1. Pb2TiO4 (Pnma), n-type conduction: r2SCAN + SOC Seebeck coefficient S at T = 900 K and doping concentration 1e+18 cm⁻³ -715 uV/K, Seebeck coefficient S at T = 900 K and doping concentration 1e+19 cm⁻³ -517 uV/K, Seebeck coefficient S at T = 900 K and doping concentration 1e+20 cm⁻³ -321 uV/K, Seebeck coefficient S at T = 900 K and doping concentration 1e+21 cm⁻³ -138 uV/K
2. CaSiTeO6 (0001) (P312): r2SCAN E_vac − E_VBM 4.79 eV
3. PdZn on 4H-SiC(0001): r2SCAN with HSE06 band edges (remark: this method failed its lab check) Schottky barrier to the conduction band 1.70 eV, Schottky barrier to the valence band 1.44 eV
4. Na2MnScTe4 (P2/m): HSE06 calculated Eg (one spin channel) 1.63 eV
5. Hf2TiSi2 (P4/mbm): r2SCAN d ln μ/d ln V of the magnetic moment μ 2.64, bulk modulus 151 GPa
6. Ti11Sb5 (I422): r2SCAN unscreened Drude plasma frequency ħω_p 2.15 eV, lowest bare plasma energy over all polarisations 1.55 eV, lowest plasmon excitation energy 17.54 eV, plasmonic figure of merit −ε′/ε″ at 633 nm 0.10, solar absorptance at zero transmittance 46 %, visible transmittance T_vis at a film thickness of 10 nm 30 %
7. MnSeO4 (Cmcm): r2SCAN+U largest sphere-integrated spin magnetic moment 4.21 μB, mean spin splitting ⟨ΔEs⟩ of the filled bands (topmost 1 eV) 0.011 eV, average spin splitting within 1 eV above the conduction band minimum 0.048 eV, altermagnetic stabilisation energy, min E_other − min EAM 2.5 meV per magnetic atom; vs measured: ordered moment 4.76 μB (α, NiSO4 type, for Mn, 5 K, neutron diffraction)
8. MoPt2Zn (P4/mmm): r2SCAN imaginary dielectric function ε2 (interband only) at 0.5 eV 106, imaginary dielectric function ε2 (interband only) at 0.75 eV 68, imaginary dielectric function ε2 (interband only) at 1 eV 55, imaginary dielectric function ε2 (interband only) at 1.25 eV 42, imaginary dielectric function ε2 (interband only) at 1.5 eV 34, imaginary dielectric function ε2 (interband only) at 2 eV 23
9. Zr2HfNbSe8 (C2/m), +2% biaxial strain in the (100) plane: r2SCAN+rVV10 atomic volume 25.2 A^3/atom
10. Rb2LiAuH4 (Fddd): r2SCAN energy above the ground-state hull 45 meV atom⁻¹, cohesive energy Ec 2.27 eV atom⁻¹, ρ 4.06 g/cm³, formation energy per atom including spin-orbit coupling -0.299 eV atom⁻¹
11. Zr3Se2S2 (C2/m): r2SCAN magnetic moment per atom 0.00 μ_B/atom
12. monolayer ZrSe3 on graphite: r2SCAN+rVV10 unrelaxed separation energy per unit area 0.299 J m-2, interlayer spacing at the contact 3.52 Å, work function Φ of the contact 4.52 eV, E_vac(with sheet) − E_vac(without sheet) 0.397 eV